Computed values

Compound	Symmetry	Functional	N(E$_{F}$) [per eV per atom]
BaSrMg2Bi4	I4mm	r2SCAN+rVV10	0.19
hexagonal YFe$_{4}$B	P6/mmm, No. 191	DFT (r2SCAN)	0.39
Ba2Mo3As3	P-6m2	DFT (r2SCAN)	0.12
orthorhombic Sc$_{7}$Te	Cmcm, No. 63	DFT (r2SCAN)	0.97
tetragonal Sr$_{2}$Zr$_{2}$Sb$_{2}$OF$_{2}$	I4/mmm, No. 139	DFT (r2SCAN)	0.11
monoclinic Zr$_{5}$Ti$_{2}$In$_{5}$	C2/m, No. 12	DFT (r2SCAN)	0.48
rhombohedral Sr$_{3}$RuO$_{6}$	R-3, No. 148	DFT (r2SCAN)	0.57
tetragonal Co$_{2}$NiAl	I-4m2, No. 119	DFT (r2SCAN)	0.74
rhombohedral In$_{12}$Sn$_{6}$Bi	R-3m, No. 166	DFT (r2SCAN)	0.42
tetragonal Sc$_{5}$Co$_{2}$Bi	I4/mcm, No. 140	DFT (r2SCAN)	0.45
Au8Al2Sn	C2/m	DFT (r2SCAN)	0.25
orthorhombic La$_{3}$Y$_{13}$	Amm2, No. 38	DFT (r2SCAN)	1.04
monoclinic CaRh$_{3}$As$_{2}$	C2/m, No. 12	DFT (r2SCAN)	0.38
TbNi2P2	I4/mmm	DFT (r2SCAN)	0.31
MnPt5Ge	P4/mmm	DFT (r2SCAN)	0.54
orthorhombic ScZr$_{2}$In	Cmcm, No. 63	DFT (r2SCAN)	0.76
orthorhombic Sr$_{4}$TlSn$_{3}$	Pmm2, No. 25	DFT (r2SCAN)	0.26
Sc5Ir4Si10	P4/mbm	DFT (r2SCAN)	0.37
VPd14Sn	P4/mmm	DFT (r2SCAN)	1.05
tetragonal CuNiTe$_{2}$	P-4m2, No. 115	r2SCAN+rVV10	0.72
monoclinic CrNiRu$_{3}$	P2$_{1}$/m, No. 11	DFT (r2SCAN)	0.68
NdRh2Si2	I4/mmm	DFT (r2SCAN)	0.49
tetragonal La$_{5}$Co$_{2}$Sb	I4/mcm, No. 140	DFT (r2SCAN)	0.46
orthorhombic La$_{8}$MgGa$_{2}$	Immm, No. 71	DFT (r2SCAN)	1.22